DFT results

Compound & Space group & Method & Remark & Result \\
\hline
LuB6O9(OH)3 & R3c & DFT-r2SCAN & - & mean net atomic charge of Lu from Bader analysis 2.32 e; mean net atomic charge of H from Bader analysis 0.64 e; mean net atomic charge of B from Bader analysis 2.44 e; mean net atomic charge of O from Bader analysis -1.57 e \\
BiSbTe$_{2}$S & R3m, no. 160 & r²SCAN+rVV10 & - & m$_{e}$* (DOS) 0.12 m0; conduction-band effective DOS at 300 K 1.1e+18 per cm³; ΔE to next CB 0.56 eV; m$_{h}$* 0.24 m0; effective hole mass for density of states calculations 0.22 m0; N$_{v}$ at 300 K 2.7e+18 per cm³ \\
BiSn$_{3}$S$_{6}$ & P2$_{1}$/m, no. 11 & r²SCAN+rVV10 & - & DOS at the Fermi level 0.23 per eV per atom \\
ZrVB4 & P6/mmm & DFT-PBEsol & doubtful: two programs disagree under PBEsol & 589 nm extinction coefficient 2.665 \\